Simulation summary

## Li2Ni2TeO6 (C2/m, #12)
r2SCAN+U results
unit cell volume (22 atoms): 225.5 Å³

## HfAuIn (P-6m2, #187)
DFT-r2SCAN results
unit cell volume: 59.84 Å³
number of atoms in the cell: 3

## Au2Cl3 (R-3c, #167)
MACE-MPA-0 (machine-learned potential) results
unit cell volume (hexagonal axes, 30 atoms): 718.3 Å³

## WCoCu (I4mm, #107)
DFT-PBEsol results
unit cell volume (6 atoms): 74.14 Å³
volume per atom: 12.36 Å³